Calculations on As2 Cu1 Ni1 Sr2 (#187) with hybrid DFT (HSE06) yield an electronic DOS in a window of about ±0.2 eV centered on the Fermi energy of 0.203 states/eV per atom.

Calculations on Ni2 Sc4 Sn5 (#10) with DFT (r2SCAN) yield a formation energy per atom of -0.5 eV per atom.

Calculations on Fr2 I6 W1 (#225) with r²SCAN+U+rVV10 yield an energy above the ground-state hull of 5 meV/atom and a volumetric mass density of 6.00 g/cm³.

Calculations on La incorporated on the Hg sublattice in ordered Hg0.5Cd0.5Te0.5Se0.5 (#160) (at the allowed chemical potentials that minimize its formation energy) with r²SCAN+rVV10 with HSE06 band edges yield an E_form at the VBM (q = +1) of 1.11 eV and an E_form at the VBM (q = 0) of 1.51 eV.

Calculations on Fe2(PO4)Cl (C2/c) with r²SCAN+U yield a G-modulus of 29 GPa and a Young's modulus of 78 GPa.

Calculations on CaLaCoFeO6 (Pc) with r²SCAN+U yield an electron effective mass along b of 0.94 m_0, a me* at 5° from a of 1.0 m_0 and a me* at 5° from the ab-plane normal of 1.2 m_0.

With DFT (r2SCAN), we obtain for SrHg3 (P63/mmc) a σ_abs/V for a small spherical nanoparticle in water at λ = 400–700 nm of 25 μm²/μm³ and a σ_abs/V for a small spherical nanoparticle in water at λ = 700–1350 nm of 6.2 μm²/μm³.

Calculations on merenskyite (PdTe2) with r²SCAN+rVV10 yield a formation energy per atom of -0.3 eV per atom. As measured, it has a formation enthalpy of -75.75 kJ/mol (298.15 K, solution calorimetry).

With r²SCAN+rVV10, we obtain for Ba1 K4 S8 V2 (#72) a number of electrons in occupied 3p states per K atom of 6.0, a centroid of the occupied K 3p PDOS (E_VBM = 0) of -13.02 eV, a number of electrons in occupied 5p states per Ba atom of 6.0, a centroid of the occupied Ba 5p PDOS (E_VBM = 0) of -11.82 eV, a number of electrons in occupied 3d states per V atom of 3.7 and a centroid of the occupied V 3d PDOS (E_VBM = 0) of -2.32 eV.

Calculations on Cd1 Pr1 (#221) with DFT (r2SCAN) yield a wavelength of the dip in R(λ) of 460 nm and a dip reflectivity R_dip of 48 %.

Calculations on interstitial Li in O6 Se2 Ti1 (#14) with r²SCAN with HSE06 band edges (remark: further charges may be stable) yield a photoluminescence linewidth at 300 K for recombination of a valence-band hole with the defect in charge state 0 of 0.64 eV.

With DFT (r2SCAN), we obtain for B2 Co2 Sc1 (#139) a scandium electric field gradient (Vzz) of -4.27 ×10²¹ V/m², a ηQ(Sc) of 0.00, a Sc quadrupolar coupling constant CQ (absolute value) of 22.7 MHz, a highest-frequency Sc NQR line of 4.87 MHz, a cobalt electric field gradient (Vzz) of 2.21 ×10²¹ V/m² and a ηQ(Co) of 0.00.